Hf2CS MAX phase [P63/mmc] | r²SCAN | Hf 5d partial density of states at the Fermi level per eV per Hf atom: 0.25 | C 2p partial density of states at the Fermi level per eV per C atom: 0.028 | S 3p partial density of states at the Fermi level per eV per S atom: 0.026
Cr3MnGa2 [P4mm] | PBEsol | electronic DOS in a window of about ±0.2 eV centered on the Fermi energy: 0.750 states/eV per atom | Hill shear modulus: 113.2 GPa | E_Hill: 289.2 GPa | stiffness matrix element C11: 361.4 GPa | stiffness matrix element C12: 143.9 GPa | stiffness matrix element C13: 161.6 GPa
BaSrCa4P2Bi2 [I4mm] | PBEsol+D3(BJ) | cell volume per atom: 33 Å³/atom
Ca2Ti3O8 [C2/m], gap: HSE06 | the Bethe-Salpeter equation (on r2SCAN's bands) | S1 exciton binding energy (BSE): 0.930 eV | first bright exciton's total oscillator strength: 0.39 per nm³ | oscillator strength of the first bright exciton along its strongest polarization direction: 1.2 per nm³ | ΔEST: 105.7 meV
AlLaTeO6 [P-31c] | r²SCAN | magnitude of e²qQ/h at the Al site: 1.14 MHz | position of the highest-frequency peak in the aluminum NQR spectrum: 0.343 MHz | zz component of the Te electric-field-gradient tensor in its principal axis system: 1.92 ×10²¹ V/m² | electric field gradient asymmetry η at the tellurium nucleus: 0.00 | zz component of the O electric-field-gradient tensor in its principal axis system: 9.89 ×10²¹ V/m² | electric field gradient asymmetry η at the oxygen nucleus: 0.34
ZnPt8Pd2 [C2/m], P interstitial defect | r²SCAN | E_bind (single P interstitial): 0.09 eV | excess volume of the cell with one added P atom over the pristine cell: 18.6 Å³ | change in the cell's net magnetic moment due to a single phosphorus interstitial: 0.00 Bohr magnetons
HfPd8Al2 [Immm] | r²SCAN | σ_abs/V for a small spherical nanoparticle in water at λ = 400–700 nm: 14 μm²/μm³ | σ_abs/V for a small spherical nanoparticle in water at λ = 700–1350 nm: 5.4 μm²/μm³
Au2Ag3Mg [R32] | r²SCAN | density of electronic states at εF: 0.27 per eV per atom
Ba2Sn3O8 [C2/m] | HISS | lowest optical phonon frequency at Γ (imaginary shown as negative): 99.42 cm^-1
Co9Ta2Hf [R-3m] | r²SCAN | magnetic moment per atom: 1.1 μB/atom
Li3AgH4Se2S2 [P2], 2 + 2 superlattice | r²SCAN | heat of formation: -0.6 eV atom⁻¹
Rb2SiS4 [C2/m] | HSE06 | calculated Eg: 3.6 eV
LiAcMn2H8 [R-3] | HSE06 | calculated direct band gap: 2.34 eV | calculated energy gap including spin-orbit interaction: 2.27 eV
ZnSr2O3 [Pnma], O vacancy, 4c lattice site at (0.17, 0.25, 0.77) in reduced coordinates | r2SCAN with HSE06 band edges (remark: further charges may be stable) | zero-phonon line (ZPL) for hole capture at q = +1: 2.56 eV | Franck–Condon shift for hole capture at charge +1: 1.17 eV | average phonon energy for hole capture in charge state +1: 37 meV | lower bound on the Huang–Rhys factor S for hole capture in charge state +1: 31.3 | classical NMP hole-capture barrier (initial charge state +1): 0.41 eV | free-to-bound emission peak (radiative hole capture, initial q = +1): 1.39 eV
SnIn [P21/m] | r²SCAN | cell volume per atom: 27 Å³/atom
Zn2GaO2N [Cmc21] | r²SCAN | crystal density: 5.85 g/cm³ | formation energy with respect to competing phases: 6 meV/atom | crystal binding energy relative to isolated atoms: 4.02 eV atom⁻¹